Computed values

Q: What does DFT-r2SCAN give for orthorhombic ZrO2 (zirconia) in Pnma, no. 62 (at T = 300 K)?
A: The cubic anharmonicity of the forces at classical thermal amplitudes as a percentage of the harmonic term is 12, the percentage of the inverse lifetime of heat-carrying phonons due to four-phonon collisions is 4 and the wave-like tunneling share of κ_L in percent is 3.

Q: What does r²SCAN+rVV10 give for rhombohedral GeMnSe3 in R-3, no. 148 (at T = 300 K)?
A: The cubic anharmonicity of the forces at classical thermal amplitudes as a percentage of the harmonic term is 20, the percentage of the inverse lifetime of heat-carrying phonons due to four-phonon collisions is 7 and the wave-like tunneling share of κ_L in percent is 4.

Q: What does DFT-r2SCAN give for chalcopyrite BCuS2 (at T = 600 K)?
A: The cubic anharmonicity of the forces at classical thermal amplitudes as a percentage of the harmonic term is 22, the percentage of the inverse lifetime of heat-carrying phonons due to four-phonon collisions is 14 and the wave-like tunneling share of κ_L in percent is 7.

Task: estimate the DFT-r2SCAN result for Ca2La3Sb3O14 in R-3m (at 300 K).
Answer: cubic anharmonicity of the forces at classical thermal amplitudes as a percentage of the harmonic term 15, percentage of the inverse lifetime of heat-carrying phonons due to four-phonon collisions 22 and wave-like tunneling share of κ_L in percent 17

Q: What does DFT-r2SCAN give for monoclinic La2O6Se in C2/c, no. 15 (at T = 600 K)?
A: The cubic anharmonicity of the forces at classical thermal amplitudes as a percentage of the harmonic term is 23, the percentage of the inverse lifetime of heat-carrying phonons due to four-phonon collisions is 13 and the wave-like tunneling share of κ_L in percent is 22.

Q: What does r²SCAN+rVV10 give for CsSmS2 in R-3m (at 300 K)?
A: The cubic anharmonicity of the forces at classical thermal amplitudes as a percentage of the harmonic term is 21, the percentage of the inverse lifetime of heat-carrying phonons due to four-phonon collisions is 12 and the wave-like tunneling share of κ_L in percent is 2.

Q: What does DFT-r2SCAN give for CoIn3 in P42/mnm (at 600 K)?
A: The cubic anharmonicity of the forces at classical thermal amplitudes as a percentage of the harmonic term is 27, the percentage of the inverse lifetime of heat-carrying phonons due to four-phonon collisions is 20 and the wave-like tunneling share of κ_L in percent is 26.

Task: estimate the r²SCAN+rVV10 result for tetragonal FSb3Sr5 in I4/mcm, no. 140 (at T = 300 K).
Answer: cubic anharmonicity of the forces at classical thermal amplitudes as a percentage of the harmonic term 18, percentage of the inverse lifetime of heat-carrying phonons due to four-phonon collisions 16 and wave-like tunneling share of κ_L in percent 19

Task: estimate the r²SCAN+rVV10 result for orthorhombic LiNaTe in Pnma, no. 62 (at T = 300 K).
Answer: cubic anharmonicity of the forces at classical thermal amplitudes as a percentage of the harmonic term 25, percentage of the inverse lifetime of heat-carrying phonons due to four-phonon collisions 11 and wave-like tunneling share of κ_L in percent 5

Q: What does r²SCAN+U give for Al3CrO6 in Pc (at 300 K)?
A: The cubic anharmonicity of the forces at classical thermal amplitudes as a percentage of the harmonic term is 11, the percentage of the inverse lifetime of heat-carrying phonons due to four-phonon collisions is 2 and the wave-like tunneling share of κ_L in percent is 2.

Q: What does DFT-r2SCAN give for rhombohedral Na2O11Ta4 in R-3c, no. 167 (at T = 300 K)?
A: The cubic anharmonicity of the forces at classical thermal amplitudes as a percentage of the harmonic term is 13, the percentage of the inverse lifetime of heat-carrying phonons due to four-phonon collisions is 24 and the wave-like tunneling share of κ_L in percent is 39.

Q: What does DFT-r2SCAN give for half-Heusler PtSbSc (at T = 600 K)?
A: The cubic anharmonicity of the forces at classical thermal amplitudes as a percentage of the harmonic term is 22, the percentage of the inverse lifetime of heat-carrying phonons due to four-phonon collisions is 8 and the wave-like tunneling share of κ_L in percent is 1.

Task: estimate the r²SCAN+rVV10 result for orthorhombic Cs2MnSe4Ti in Fddd, no. 70 (at T = 300 K).
Answer: cubic anharmonicity of the forces at classical thermal amplitudes as a percentage of the harmonic term 20, percentage of the inverse lifetime of heat-carrying phonons due to four-phonon collisions 16 and wave-like tunneling share of κ_L in percent 17

Q: What does r²SCAN+U give for rhombohedral Bi2NiO6Pt in R3, no. 146 (at T = 600 K)?
A: The cubic anharmonicity of the forces at classical thermal amplitudes as a percentage of the harmonic term is 22, the percentage of the inverse lifetime of heat-carrying phonons due to four-phonon collisions is 10 and the wave-like tunneling share of κ_L in percent is 21.

Task: estimate the r²SCAN+rVV10 result for orthorhombic MgSb in Pbca, no. 61 (at T = 300 K).
Answer: cubic anharmonicity of the forces at classical thermal amplitudes as a percentage of the harmonic term 23, percentage of the inverse lifetime of heat-carrying phonons due to four-phonon collisions 10 and wave-like tunneling share of κ_L in percent 4

Task: estimate the DFT-r2SCAN result for MgO in P63/mmc (at 300 K).
Answer: cubic anharmonicity of the forces at classical thermal amplitudes as a percentage of the harmonic term 12, percentage of the inverse lifetime of heat-carrying phonons due to four-phonon collisions 11 and wave-like tunneling share of κ_L in percent 5

Task: estimate the r²SCAN+U result for orthorhombic FeLuO3 in Pnma, no. 62 (at T = 300 K).
Answer: cubic anharmonicity of the forces at classical thermal amplitudes as a percentage of the harmonic term 14, percentage of the inverse lifetime of heat-carrying phonons due to four-phonon collisions 14 and wave-like tunneling share of κ_L in percent 10

Task: estimate the r²SCAN+U result for monoclinic FeK2Li3O4 in P21/c, no. 14 (at T = 300 K).
Answer: cubic anharmonicity of the forces at classical thermal amplitudes as a percentage of the harmonic term 22, percentage of the inverse lifetime of heat-carrying phonons due to four-phonon collisions 11 and wave-like tunneling share of κ_L in percent 25

Q: What does DFT-r2SCAN give for defect pyrochlore sodium antimonate (at T = 300 K)?
A: The cubic anharmonicity of the forces at classical thermal amplitudes as a percentage of the harmonic term is 14, the percentage of the inverse lifetime of heat-carrying phonons due to four-phonon collisions is 16 and the wave-like tunneling share of κ_L in percent is 14.

Q: What does DFT-r2SCAN give for tetragonal Ba2HfO6Ti in P4mm, no. 99 (at T = 300 K)?
A: The cubic anharmonicity of the forces at classical thermal amplitudes as a percentage of the harmonic term is 14, the percentage of the inverse lifetime of heat-carrying phonons due to four-phonon collisions is 7 and the wave-like tunneling share of κ_L in percent is 5.

Q: What does DFT-r2SCAN give for Sr3TiGe2O9 in P-3m1 (at 600 K)?
A: The cubic anharmonicity of the forces at classical thermal amplitudes as a percentage of the harmonic term is 19, the percentage of the inverse lifetime of heat-carrying phonons due to four-phonon collisions is 16 and the wave-like tunneling share of κ_L in percent is 27.

Task: estimate the DFT-r2SCAN result for tetragonal AlN2Ti in P4/mmm, no. 123 (at T = 600 K).
Answer: cubic anharmonicity of the forces at classical thermal amplitudes as a percentage of the harmonic term 17, percentage of the inverse lifetime of heat-carrying phonons due to four-phonon collisions 12 and wave-like tunneling share of κ_L in percent 4

Task: estimate the r²SCAN+U result for rhombohedral Cr2InO6V in R3, no. 146 (at T = 600 K).
Answer: cubic anharmonicity of the forces at classical thermal amplitudes as a percentage of the harmonic term 21, percentage of the inverse lifetime of heat-carrying phonons due to four-phonon collisions 5 and wave-like tunneling share of κ_L in percent 10

Task: estimate the r²SCAN+U result for monoclinic Ca2K3O6U in C2/m, no. 12 (at T = 600 K).
Answer: cubic anharmonicity of the forces at classical thermal amplitudes as a percentage of the harmonic term 24, percentage of the inverse lifetime of heat-carrying phonons due to four-phonon collisions 11 and wave-like tunneling share of κ_L in percent 16

Q: What does DFT-r2SCAN give for monoclinic WO3 in P21/c (at 600 K)?
A: The cubic anharmonicity of the forces at classical thermal amplitudes as a percentage of the harmonic term is 18, the percentage of the inverse lifetime of heat-carrying phonons due to four-phonon collisions is 17 and the wave-like tunneling share of κ_L in percent is 27.

Task: estimate the r²SCAN+rVV10 result for monoclinic GeNiSe3 in C2/m, no. 12 (at T = 300 K).
Answer: cubic anharmonicity of the forces at classical thermal amplitudes as a percentage of the harmonic term 17, percentage of the inverse lifetime of heat-carrying phonons due to four-phonon collisions 14 and wave-like tunneling share of κ_L in percent 1

Q: What does r²SCAN+rVV10 give for monoclinic SSe2Zr in P21/m, no. 11 (at T = 300 K)?
A: The cubic anharmonicity of the forces at classical thermal amplitudes as a percentage of the harmonic term is 18, the percentage of the inverse lifetime of heat-carrying phonons due to four-phonon collisions is 20 and the wave-like tunneling share of κ_L in percent is 4.

Q: What does DFT-r2SCAN give for monoclinic LaTaO4 (lanthanum tantalate) in P2/c, no. 13 (at T = 300 K)?
A: The cubic anharmonicity of the forces at classical thermal amplitudes as a percentage of the harmonic term is 14, the percentage of the inverse lifetime of heat-carrying phonons due to four-phonon collisions is 4 and the wave-like tunneling share of κ_L in percent is 5.

Q: What does DFT-r2SCAN give for A15 CoV3 (at T = 300 K)?
A: The cubic anharmonicity of the forces at classical thermal amplitudes as a percentage of the harmonic term is 9, the percentage of the inverse lifetime of heat-carrying phonons due to four-phonon collisions is 12 and the wave-like tunneling share of κ_L in percent is 1.

Task: estimate the r²SCAN+U result for monoclinic B2Ba2CoO6 in C2/m, no. 12 (at T = 600 K).
Answer: cubic anharmonicity of the forces at classical thermal amplitudes as a percentage of the harmonic term 20, percentage of the inverse lifetime of heat-carrying phonons due to four-phonon collisions 31 and wave-like tunneling share of κ_L in percent 33

Task: estimate the DFT-r2SCAN result for Mg3InGaO6 in R3m (at 600 K).
Answer: cubic anharmonicity of the forces at classical thermal amplitudes as a percentage of the harmonic term 24, percentage of the inverse lifetime of heat-carrying phonons due to four-phonon collisions 14 and wave-like tunneling share of κ_L in percent 5

Task: estimate the DFT-r2SCAN result for gallogermanate bromide sodalite (BrGa3Ge3Na4O12) (at T = 600 K).
Answer: cubic anharmonicity of the forces at classical thermal amplitudes as a percentage of the harmonic term 24, percentage of the inverse lifetime of heat-carrying phonons due to four-phonon collisions 22 and wave-like tunneling share of κ_L in percent 30